- ordered Ga0.25Al0.75As (P-43m, cubic): r2SCAN meta-GGA electron Frohlich coupling 0.146, electron polaron binding 6.4 meV, electron polaron mass 0.16 m_e, hole Frohlich coupling 0.271, hole polaron binding 12 meV, hole polaron mass 0.55 m_e
- Al3KCs2F12 (R-3m, rhombohedral): r2SCAN meta-GGA electron Frohlich coupling 5.20, electron polaron binding 200 meV, electron polaron mass 2.2 m_e, hole Frohlich coupling 28.4, mean longitudinal polar phonon 36 meV
- ZnCaSrSbAs (Cmc2_1, orthorhombic): r2SCAN+rVV10 and r2SCAN electron Frohlich coupling 0.698, electron polaron binding 16 meV, electron polaron mass 0.37 m_e, hole Frohlich coupling 0.566, hole polaron binding 13 meV, hole polaron mass 0.26 m_e
- Tb2O2S (P-3m1): r2SCAN meta-GGA electron Frohlich coupling 1.65, electron polaron binding 97 meV, electron polaron mass 0.88 m_e, hole Frohlich coupling 2.35, hole polaron binding 140 meV
- Al10PdBa3O20 (C2/m, monoclinic): r2SCAN meta-GGA electron Frohlich coupling 19.3, hole Frohlich coupling 8.77, mean longitudinal polar phonon 54 meV
- GeO2 (Pna21): r2SCAN meta-GGA electron Frohlich coupling 1.76, electron polaron binding 124 meV, electron polaron mass 0.66 m_e, hole Frohlich coupling 6.48, mean longitudinal polar phonon 69 meV
- AuRbF6 (R-3, rhombohedral): r2SCAN meta-GGA electron Frohlich coupling 15.4, hole Frohlich coupling 11.6, mean longitudinal polar phonon 20 meV
- HfP2O6F2 (P-3m1, trigonal): r2SCAN+rVV10 and r2SCAN electron Frohlich coupling 3.54, electron polaron binding 264 meV, electron polaron mass 2.9 m_e, hole Frohlich coupling 5.50, mean longitudinal polar phonon 71 meV
- Mg2Sn3O8 (P63mc): r2SCAN meta-GGA electron Frohlich coupling 1.34, electron polaron binding 99 meV, electron polaron mass 0.39 m_e, hole Frohlich coupling 5.18, hole polaron binding 413 meV, mean longitudinal polar phonon 73 meV
- Ba5Nb4O15 (P-3m1): r2SCAN meta-GGA electron Frohlich coupling 3.59, electron polaron binding 233 meV, mean longitudinal polar phonon 63 meV
- ZnSr2As2 (Cmc2_1, orthorhombic): r2SCAN+rVV10 and r2SCAN electron Frohlich coupling 0.459, electron polaron binding 11 meV, electron polaron mass 0.16 m_e, hole Frohlich coupling 0.796, hole polaron binding 18 meV, hole polaron mass 0.38 m_e
- Ba5Dy8Zn4O21 (I4/m): r2SCAN meta-GGA electron Frohlich coupling 4.24, electron polaron binding 266 meV, hole Frohlich coupling 3.60, hole polaron binding 224 meV, mean longitudinal polar phonon 59 meV
- GaInMg3O6 (R3m, rhombohedral): r2SCAN meta-GGA electron Frohlich coupling 1.49, electron polaron binding 106 meV, electron polaron mass 0.43 m_e, hole Frohlich coupling 5.99, mean longitudinal polar phonon 70 meV
- Ga2Mg2Te2S3 (P-3m1, trigonal): r2SCAN+rVV10 and r2SCAN electron Frohlich coupling 0.821, electron polaron binding 28 meV, electron polaron mass 0.35 m_e, hole Frohlich coupling 1.08, hole polaron binding 37 meV, hole polaron mass 0.83 m_e
- SnMgAsP (Cc, monoclinic): r2SCAN+rVV10 and r2SCAN electron Frohlich coupling 0.170, electron polaron binding 6.5 meV, electron polaron mass 0.13 m_e, hole Frohlich coupling 0.311, hole polaron binding 12 meV, mean longitudinal polar phonon 38 meV
- Sr4Hf3O10 (I4/mmm): r2SCAN meta-GGA electron Frohlich coupling 3.40, electron polaron binding 191 meV, electron polaron mass 1.5 m_e, mean longitudinal polar phonon 54 meV
- CaMg2AsP (P3m1): r2SCAN meta-GGA electron Frohlich coupling 0.936, electron polaron binding 35 meV, electron polaron mass 0.52 m_e, hole Frohlich coupling 0.856, hole polaron binding 32 meV, hole polaron mass 0.50 m_e
- Al2Si2O7 (C2/c, monoclinic): r2SCAN meta-GGA electron Frohlich coupling 1.70, electron polaron binding 170 meV, electron polaron mass 0.61 m_e, hole Frohlich coupling 5.79, mean longitudinal polar phonon 98 meV
- TeSO4 (Cc): r2SCAN meta-GGA electron Frohlich coupling 3.12, electron polaron binding 193 meV, electron polaron mass 2.2 m_e, hole Frohlich coupling 5.65, mean longitudinal polar phonon 59 meV
- BiGaPd2Zr2 (I-42d, tetragonal): r2SCAN meta-GGA electron Frohlich coupling 0.163, electron polaron binding 4.0 meV, electron polaron mass 0.63 m_e, hole Frohlich coupling 0.208, hole polaron binding 5.2 meV, hole polaron mass 1.0 m_e
- PbLi10Si2O10 (C2/m, monoclinic): r2SCAN meta-GGA electron Frohlich coupling 5.34, electron polaron binding 353 meV, mean longitudinal polar phonon 59 meV
- InZn2PN4 (Pmn2_1, orthorhombic): r2SCAN meta-GGA electron Frohlich coupling 0.640, electron polaron binding 51 meV, electron polaron mass 0.30 m_e, mean longitudinal polar phonon 79 meV
- Nb3InO9 (P2_1, monoclinic): r2SCAN meta-GGA electron Frohlich coupling 2.56, electron polaron binding 195 meV, electron polaron mass 2.0 m_e, mean longitudinal polar phonon 74 meV
- SnMgF6 (R-3, rhombohedral): r2SCAN meta-GGA electron Frohlich coupling 3.77, electron polaron binding 218 meV, electron polaron mass 1.6 m_e, mean longitudinal polar phonon 55 meV